According to r2SCAN+SOC, CaLu2SbN (P4/mmm, No. 123) has a unit cell volume (5 atoms) of 104.1 Å³.